Simulation summary

- tetragonal Fe2Ni9Al (P4/mmm): DFT-r2SCAN total magnetic moment per atom 0.97 μB/atom
- tetragonal Sr3PtN2S2 (P-4m2): DFT-r2SCAN total magnetic moment per atom 0.00 μB/atom